We ran r2SCAN+rVV10 on a random alloy of Mg0.896Zn0.104Se in P63mc and found that its formation energy is -1.38 eV/atom.
We ran DFT-HSE06 on hexagonal NTi in #187 (remark: doubtful: it includes the strain energy of another functional's geometry) and found that its formation energy is -1.57 eV/atom. As measured, NTi (NaCl type, Fm-3m) has a formation enthalpy of -336 kJ/mol (298 K).
When tetragonal FeIrMn<sub>2</sub> in #139 is calculated with DFT-r2SCAN, the formation energy is -0.23 eV/atom.
We ran GAM on monoclinic PdPt<sub>3</sub>Si<sub>8</sub> in #12 and found that its formation energy is -0.17 eV/atom.
When hexagonal Ti<sub>4</sub>Zr<sub>5</sub> in #191 is calculated with DFT-r2SCAN, the formation energy is 0.05 eV/atom.
When orthorhombic La<sub>2</sub>PdPt in #38 is calculated with mBEEF (remark: doubtful: it includes the strain energy of another functional's geometry), the formation energy is -1.10 eV/atom.
When monoclinic ordered Ba<sub>0.6</sub>Sr<sub>0.4</sub>TiO<sub>3</sub> in #12 is calculated with vdW-DF2, the formation energy is -3.45 eV/atom.
We ran PET-OMAD-S (machine-learned potential) on trigonal Hf<sub>2</sub>Sn<sub>2</sub>Te<sub>10</sub>Zr in #164 (remark: doubtful: it includes the strain energy of another functional's geometry) and found that its formation energy is -0.53 eV/atom.
We ran DFT-r2SCAN on trigonal N<sub>3</sub>Sc<sub>2</sub>Zr in #164 and found that its formation energy is -2.13 eV/atom.
We ran DFT-r2SCAN on SrGaSn in P-6m2 and found that its formation energy is -0.57 eV/atom.
We ran r2SCAN+rVV10 on rhombohedral Ce<sub>3</sub>K<sub>4</sub>PuSe<sub>8</sub> in #166 and found that its formation energy is -1.98 eV/atom.
When monoclinic AmPRbS<sub>4</sub> in #11 is calculated with r2SCAN+rVV10, the formation energy is -1.29 eV/atom.
We ran rev-vdW-DF2 on rhombohedral CrVZr<sub>2</sub> in #166 (remark: doubtful: it includes the strain energy of another functional's geometry) and found that its formation energy is 0.22 eV/atom.
We ran DFT-PBEsol on orthorhombic GaS in #58 and found that its formation energy is -0.60 eV/atom. When GaS (P63/mmc) is measured, the formation enthalpy is -209.3 kJ/mol (298 K).
We ran DFT-PBEsol on cubic GeIrMnZr in #216 and found that its formation energy is -0.43 eV/atom.
When HfTa2C2 in R-3m is calculated with DFT-r2SCAN, the formation energy is -0.86 eV/atom.